Computed values

- monoclinic Cu2SiS3 (Cc): r2SCAN elastic stiffness C11 152 GPa, elastic stiffness C12 60.7 GPa, elastic stiffness C13 52.3 GPa, elastic stiffness C22 157 GPa, elastic stiffness C23 54.0 GPa, elastic stiffness C33 157 GPa
- NiPdGaF6 (C2/c): r²SCAN+U elastic stiffness C46 -2.9 GPa